Simulation summary

MS-B86bl gives A15 Zr3Sn a density of states within about 0.4 eV of the Fermi level of 1.250 states/eV per atom.
r2SCAN+rVV10 predicts that CsRbSiSeS2 (C2/m) has an electrons per atom (filled shells, Cs 5p) of 6.0, a band centre from the valence band top (filled shells, Cs 5p) of -7.70 eV, an electrons per atom (filled shells, Rb 4p) of 6.0, a band centre from the valence band top (filled shells, Rb 4p) of -10.26 eV, an electrons per atom (filled shells, Si 3p) of 2.2 and an electrons per atom (filled shells, Se 4p) of 5.0.
r²SCAN predicts that Mo12Ga2AlSi (Pmmm) has a colour CIELAB (L*) of 81, a colour CIELAB (a*) of -1, a colour CIELAB (b*) of 2 and a colour CIELAB (C*) of 2.
r2SCAN+rVV10 gives LaGaP (C2/m) an interband ε2 (3 eV) of 9.9 and an interband ε2 (5 eV) of 9.1.
r²SCAN predicts that ScCrRh2 (P4/mmm) has a log moment slope with log volume of 0.50 and a hydrostatic bulk modulus of 164 GPa.
Boltzmann equation in r2SCAN+rVV10 predicts that InGa7Se11 (P1) (temperature: 300) has a mean lattice thermal conductivity in r2SCAN with dispersion forces at 300 K of 1.16 W/(m K), a lattice thermal conductivity in its worst direction at 300 K by the Boltzmann equation in r2SCAN of 1.00 W/(m K), a ratio of the best direction's lattice thermal conductivity to the worst's at 300 K by the Boltzmann equation in r2SCAN of 1.30, a mean width of the phonons, as a share of their frequency, at 300 K by the Boltzmann equation in r2SCAN of 2.20 % and a share of the lattice thermal conductivity that is tunnelling between modes at 300 K by the Boltzmann equation in r2SCAN of 12.00 %.
phonons at Γ and the response to a field (r2SCAN+rVV10) gives beta-LiGaO2 a static permittivity, as AMSET was given it of 6.5 and a polar phonon's effective energy of 82 meV.
r2SCAN+rVV10 predicts that C20H20AsF6O4S8 (P-1) has a daylight through a 10 nm film of 95 %, a width of hyperbolic range of 0.40 eV and a mean interband ε2 from 800 to 2500 nm of 0.80.
PBEsol predicts that Cu2CoI4 (I-42m) has a largest spin moment on one atom of 2.104 μB and a hole mass (harmonic mean over directions) of 1.243 m_e.
HSEsol gives KGaSnSeS3 (P1) a lowest optical phonon at the zone centre (negative if imaginary) of 59.65 cm⁻¹.
r2SCAN with HSE06 band edges predicts that a vacancy on the Ga sublattice (V_Ga) in Sr2LaGaO5 (Fmmm) (in the growth that favours it most) (remark: further charges may be stable) has a formation energy with Fermi level in mid gap of -0.05 eV.
r2SCAN+rVV10 gives RbTiCl5 (Imm2) an electron mass (along a) of 5.4 m_e.